crystal, space group, method, result
tetragonal calcium silver fluoride CaAgF4, I41/a, r²SCAN, second-order elastic constant C16 0.9 GPa
perovskite FeTiO3, Pnma, r2SCAN+U, second-order elastic constant C44 65.0 GPa; second-order elastic constant C55 124 GPa; second-order elastic constant C66 88.3 GPa
tetragonal copper zinc hafnium sulfide Cu2ZnHfS4, I-42m, r²SCAN, second-order elastic constant C11 102 GPa; second-order elastic constant C12 77.1 GPa; second-order elastic constant C13 67.9 GPa; second-order elastic constant C33 97.3 GPa; second-order elastic constant C44 25.4 GPa; second-order elastic constant C66 33.2 GPa
monoclinic Na3Fe2(PO4)3, C2/c, r2SCAN+U, second-order elastic constant C11 205 GPa; second-order elastic constant C12 78.0 GPa; second-order elastic constant C13 62.3 GPa; second-order elastic constant C22 218 GPa; second-order elastic constant C23 72.8 GPa; second-order elastic constant C33 139 GPa